formula	space group	system	theory	result
MnSeO4	Cmcm	Se 3d5/2 core level	r2SCAN+U	BE relative to the VBM 58.98 eV
La3YO6	#148	O 1s, reference: IrO2, in space group 136	DFT-r2SCAN	BE relative to the VBM 527.23 eV; core-electron binding energy shift (ΔCEBE) -2.77 eV; initial-state contribution to the core-level shift -4.16 eV; core-level shift due to final-state effects 1.39 eV
δ-Gd2Si2O7	#62	Si 2p, reference: silicon, in space group 227	DFT-r2SCAN	BE relative to the VBM 99.16 eV; core-electron binding energy shift (ΔCEBE) 0.37 eV; initial-state contribution to the core-level shift -1.73 eV; core-level shift due to final-state effects 2.10 eV
BaCuScSe3	#63	Se 3d, reference: 2H-NbSe2, in space group 194	DFT-r2SCAN	BE relative to the VBM 53.70 eV; core-electron binding energy shift (ΔCEBE) 0.60 eV; initial-state contribution to the core-level shift -0.10 eV; core-level shift due to final-state effects 0.70 eV
Ba4Ta2O9	P63/m	O 1s core level	DFT-HSE06	BE relative to the VBM 526.26 eV
rock-salt ScN	Fm-3m	Sc 2p3/2 core level	DFT-HSE06	BE relative to the VBM 398.15 eV
Al4CO4	Cmc21	O 1s core level	DFT-HSE06	BE relative to the VBM 528.29 eV
B4C	#8	C 1s, reference: graphite, in space group 194	DFT-r2SCAN	BE relative to the VBM 282.44 eV; core-electron binding energy shift (ΔCEBE) -1.96 eV; initial-state contribution to the core-level shift -2.09 eV; core-level shift due to final-state effects 0.13 eV